Simulation summary

Crystal; Space group; System; Theory; Result
Ta2CrFeRu2; C2/m; -; PBEsol+DMFT; "largest local d moment surviving at long times in the paramagnet 0.934 Bohr magnetons; highest instantaneous on-site magnetic moment of the d electrons 2.043 Bohr magnetons; quasiparticle mass enhancement 1.544"
CrMn3S6; No. 148; Ti substituting for Mn (site 2 of 2), site fraction 1/9; PBEsol+DMFT; "largest local d moment surviving at long times in the paramagnet 4.200 Bohr magnetons; highest instantaneous on-site magnetic moment of the d electrons 4.283 Bohr magnetons"
Mn3Al3SiGe2; No. 42; -; PBEsol+DMFT; "largest local d moment surviving at long times in the paramagnet 0.041 Bohr magnetons; highest instantaneous on-site magnetic moment of the d electrons 1.790 Bohr magnetons"
cobalt titanium trioxide; No. 62; -; PBEsol+DMFT; "largest local d moment surviving at long times in the paramagnet 2.863 Bohr magnetons; highest instantaneous on-site magnetic moment of the d electrons 2.889 Bohr magnetons"
HfRuNiSi2; No. 119; -; PBEsol+DMFT; "largest local d moment surviving at long times in the paramagnet 0.063 Bohr magnetons; highest instantaneous on-site magnetic moment of the d electrons 1.397 Bohr magnetons; quasiparticle mass enhancement 1.094"
Fe2Zr3Si4 (010) surface; No. 12; film 3.9 angstroms in thickness; PBEsol+DMFT; "largest local d moment surviving at long times in the paramagnet 0.322 Bohr magnetons; highest instantaneous on-site magnetic moment of the d electrons 1.722 Bohr magnetons; quasiparticle mass enhancement 1.239"
Nb4Mo3Pt; No. 47; -; PBEsol+DMFT; "largest local d moment surviving at long times in the paramagnet 0.101 Bohr magnetons; highest instantaneous on-site magnetic moment of the d electrons 1.727 Bohr magnetons; quasiparticle mass enhancement 1.093"
ZrNbMn2; No. 225; -; PBEsol+DMFT; "largest local d moment surviving at long times in the paramagnet 0.362 Bohr magnetons; highest instantaneous on-site magnetic moment of the d electrons 1.943 Bohr magnetons; quasiparticle mass enhancement 1.422"
Hf3PdNi2; No. 123; -; PBEsol+DMFT; "largest local d moment surviving at long times in the paramagnet 0.089 Bohr magnetons; highest instantaneous on-site magnetic moment of the d electrons 1.056 Bohr magnetons; quasiparticle mass enhancement 1.122"
Rh5Sn; No. 65; -; PBEsol+DMFT; "largest local d moment surviving at long times in the paramagnet 0.143 Bohr magnetons; highest instantaneous on-site magnetic moment of the d electrons 1.283 Bohr magnetons; quasiparticle mass enhancement 1.232"
chalcopyrite zinc tin diphosphide; -; Ti substituting for Zn, site fraction 1/8; PBEsol+DMFT; "largest local d moment surviving at long times in the paramagnet 1.719 Bohr magnetons; highest instantaneous on-site magnetic moment of the d electrons 2.097 Bohr magnetons"
CrAl (110) surface; No. 74; film 8.6 angstroms in thickness; PBEsol+DMFT; "largest local d moment surviving at long times in the paramagnet 2.953 Bohr magnetons; highest instantaneous on-site magnetic moment of the d electrons 3.362 Bohr magnetons"
Co4Pd5Ni4; No. 87; -; PBEsol+DMFT; "largest local d moment surviving at long times in the paramagnet 1.675 Bohr magnetons; highest instantaneous on-site magnetic moment of the d electrons 1.903 Bohr magnetons"
niobium hemicarbide; No. 164; -; PBEsol+DMFT; "largest local d moment surviving at long times in the paramagnet 0.048 Bohr magnetons; highest instantaneous on-site magnetic moment of the d electrons 1.683 Bohr magnetons; quasiparticle mass enhancement 1.078"
CuAl2-type iron digermanide; -; -; PBEsol+DMFT; "largest local d moment surviving at long times in the paramagnet 0.923 Bohr magnetons; highest instantaneous on-site magnetic moment of the d electrons 1.892 Bohr magnetons"
VAl5; -; thin film exposing the (10-10) face, approximately 13 Å in thickness, {11-20}-oriented with respect to the parent hexagonal axes; PBEsol+DMFT; "largest local d moment surviving at long times in the paramagnet 3.036 Bohr magnetons; highest instantaneous on-site magnetic moment of the d electrons 3.325 Bohr magnetons"